Crystal, Symmetry, Case, Theory, Remark, Result
bismuth zinc platinum oxide (Bi2ZnPtO6), P21/c, -, DFT (r2SCAN), -, 6s orbital population per Bi atom (occupied states) 1.8; mean energy of the filled bismuth 6s states measured from the valence band edge -8.86 eV; 6p orbital population per Bi atom (occupied states) 1.3; mean energy of the filled bismuth 6p states measured from the valence band edge -4.17 eV; 3d orbital population per Zn atom (occupied states) 9.9; mean energy of the filled zinc 3d states measured from the valence band edge -5.59 eV
ilmenite-type CuVO3, R-3, substitutional Cl impurity at the O site, r2SCAN with HSE06 band edges, further charges may be stable, "ZPL energy for hole capture by the 0 charge state 0.98 eV; dFC (hole capture, initial charge state 0) 0.20 eV; avg. phonon energy (h⁺ capture at q = 0) 46 meV; lower limit on the Huang–Rhys factor for hole capture by a center of charge 0 4.4; classical barrier ΔEb for non-radiative hole capture in the 0 charge state 0.75 eV; luminescence peak if a centre of charge 0 captures a hole radiatively 0.78 eV"
Mg3B2O2, R-3m, spin-orbit: if heavy, DFT (r2SCAN), -, "Allen-Dynes logarithmic average frequency ωln (r2SCAN, any SOC correction included) 60.7 meV; clean-limit London penetration depth (r2SCAN, with any spin-orbit correction) 95 nm; ξ0 (clean limit, r2SCAN + any SOC correction) 47 nm; relative width of the superconducting gap distribution on the Fermi surface in r2SCAN, with any spin-orbit coupling correction 175 %; r2SCAN λ⟨ω²⟩ with spin-orbit correction where applied 2807 meV²"
intermetallic VMnGa2, P4/mmm, -, DFT (r2SCAN), -, volume-normalized absorption cross section of a small nanosphere in water (400–700 nm) 14 μm²/μm³; volume-normalized absorption cross section of a small nanosphere in water (700–1350 nm) 4.7 μm²/μm³
C8H2N10O9, Fdd2, -, r2SCAN+rVV10, -, electron effective mass for density of states calculations 7.0 m₀; conduction band effective density of states Nc at room temperature 4.6e+20 cm⁻³; energy offset of the second conduction band from the first 0.00 eV; effective mass of holes 11 m₀; density of states effective mass of holes 15 m₀; effective density of states in the valence band at room temperature 1.5e+21 cm⁻³
intermetallic Ti2Co2Cu, P4/mbm, -, PET-OMat-S (machine-learned potential), -, volume 13.3 Å³ per atom
intermetallic Y2MgCu4Ga3, P-4m2, -, DFT (r2SCAN), -, Bader partial charge averaged over Y sites 1.72 e; Bader partial charge averaged over Mg sites 1.49 e; Bader partial charge averaged over Cu sites -0.87 e; Bader partial charge averaged over Ga sites -0.49 e
platinum tin selenide (PtSnSe), Pca21, H at an interstitial site, DD-RSH-CAM, -, ε(+/0) − Ev 0.46 eV; Ec − ε(+/0) 0.00 eV